Computed values

* zinc-blende SiGe [F-43m], Sb on Si's site next to a vacancy of Si, an ordered alloy: r²SCAN (remark: Sb_Si–v_Si(-2) can rearrange into a lower defect; Sb_Si–v_Si can rearrange into a lower defect) binding energy E_b (energy cost of separating the pair) for Sb_Si[1+] + V_Si[3-] ⇌ (Sb_Si–V_Si)[2-] 1.08 eV
* Hf₄CaSe₈ [R-3m]: r2SCAN+rVV10 (remark: metallic, and in good metals electrons carry most of the heat) Pugh ratio (K/G) 1.40, v_l 3.52 km s⁻¹, transverse wave speed c_T 2.13 km s⁻¹, average acoustic velocity 2.35 km s⁻¹, Debye temperature T_D 239 K, minimum lattice thermal conductivity κ_min 0.50 W/mK
* Mo₂Hf₃C₃N₂ [I4/mmm]: HSE06 DOS within ~0.2 eV of E_F 0.338 states/eV per atom
* mullite-type Bi₂Al₄O₉(100)/tetragonal CuInSe₂(110) stack: r2SCAN+rVV10 work of separation (WoS) 0.676 J/m², shortest distance across the interface 1.85 Å, interface dipole potential step ΔV -1.87 eV
* VBi₂SbO₈ [I-4], at 20 GPa: PBEsol volume 12 Å³ per atom
* Be2Sn2P3Bi [C2]: HSE06 volume 22 Å³ per atom
* Pb(001) on LaAlO3(10−10) (rhombohedral perovskite structure): r2SCAN+rVV10 (remark: this method failed a lab check: a work of adhesion's change between two substrates) interfacial cleavage energy 0.48 J/m², work of adhesion (lesser of the work of separation and twice the metal surface energy) 0.48 J/m², angle of contact 88 deg
* In₇Pt₄Ca₃ [C2/m]: r²SCAN unscreened Drude plasma frequency ħω_p 3.90 eV, lowest of the three principal unscreened plasma energies 3.17 eV, ħω of the lowest plasmon 11.89 eV, plasmonic figure of merit −ε′/ε″ at 633 nm 0.76, solar energy absorption of an opaque layer 32 %, T_vis of a 10 nm film 29 %